Calculated properties

According to DFT-r2SCAN, Mo3Si on O-terminated diamond(110) has an interfacial energy of -2.16 J m⁻².